First-principles data

Crystal, Space group, Case, Method, Remark, Result
Ag2CdSiSe3S, Cm, Cd vacancy, r²SCAN+rVV10 with HSE06 band edges, further charges may be stable, transition level above valence band (0/-2) 0.31 eV; transition level below conduction band (0/-2) 1.21 eV
Be2Co, I4/mmm, -, r2SCAN meta-GGA, -, net magnetic moment 0.0 μB/atom
Ge6SnSe8, R-3, -, rev-vdW-DF2, -, volume 26 Å³/atom
Ca2Al2SiO7, P21, "(001) surface, ending in O over CaSiO", r2SCAN meta-GGA, -, outer atoms move out from slab middle (O) -0.57 Å
C18H14Cl2CoN4, Pc, -, r²SCAN+rVV10, -, "electrons per atom (filled shells, H 1s) 0.7; band centre from the valence band top (filled shells, H 1s) -6.65 eV; electrons per atom (filled shells, Cl 3p) 5.6; band centre from the valence band top (filled shells, Cl 3p) -2.25 eV"
Al3CoNb2, P63/mmc, -, r2SCAN meta-GGA, -, states at the Fermi level per eV per atom of its element (Nb 4d) 0.75; states at the Fermi level per eV per atom of its element (Co 3d) 1.43; states at the Fermi level per eV per atom of its element (Al 3p) 0.21
C2H8AgAsF6N2, Pnma, -, r²SCAN+rVV10 shifted to the HSE06 gap, -, refractive index at long wavelengths 1.54; electronic permittivity 2.36; refractive index at 589 nm 1.55; birefringence at long wavelengths 0.012; birefringence at 589 nm 0.012; Abbe number 50
Au6CuPd5, Cmmm, -, r2SCAN meta-GGA, -, "electrons per atom (filled shells, Pd 4d) 9.4; band centre from the Fermi level (filled shells, Pd 4d) -2.08 eV; electrons per atom (filled shells, Cu 3d) 9.8; band centre from the Fermi level (filled shells, Cu 3d) -2.04 eV; electrons per atom (filled shells, Au 5d) 9.7; band centre from the Fermi level (filled shells, Au 5d) -3.84 eV"